Q: What does PBEsol+DMFT at 600 K with a fixed double counting give for Co2TaGe in P6_3/mmc, #194 (double counting: fixed, bands: pbesol, kelvin: 600)?
A: The proportion of states on the magnetic ions at the poorer edge of the DMFT band gap, defined as 0 if the gap is absent or set by a broad band is 0.00 %.

Q: What does hybrid DFT (HSE06) give for Tl2CdZnF6 in P4/mmm, #123?
A: The formation enthalpy is -2.17 eV atom⁻¹.

Q: What does DFT (r2SCAN) give for zincblende beryllium selenide in F-43m, #216?
A: The volume per atom is 17.2 A^3/atom.

Q: What does r2SCAN+rVV10 give for AlGaN2(010) [wurtzite (10-10)] covered by Ta2Se3(10-1)?
A: The shortest distance across the interface is 2.83 angstrom and the interface dipole Δ is -0.16 eV.

Task: estimate the rev-vdW-DF2 result for TiMoSe3Te in P3m1, #156.
Answer: DOS within ~0.2 eV of EF 0.423 states/eV per atom, VRH shear modulus G 22.54 GPa, VRH-averaged elastic modulus E 57.59 GPa, elastic stiffness c11 131.2 GPa, elastic stiffness c12 40.30 GPa and elastic stiffness c13 13.79 GPa

Task: estimate the DFT (r2SCAN) result for AlPb2NbO6 in Amm2, #38.
Answer: directional harmonic mean hole mass ⟨1/mh*⟩⁻¹ 0.513 m0

Q: What does DFT (r2SCAN) give for Co2NbTe6 in C2/m, #12?
A: The net magnetic moment μ is 0.00 Bohr magnetons per atom.

Q: What does r2SCAN shifted to the HSE06 gap+SOC give for La3BiTe6 in Cmc21?
A: The static index of refraction (electronic only) is 3.30, the ε_inf is 10.9, the real refractive index (589 nm) is 3.54, the long-wavelength birefringence is 0.399, the refractive-index anisotropy at 589 nm is 0.091 and the direct absorption edge (α = 1 μm⁻¹) is 1.09 eV.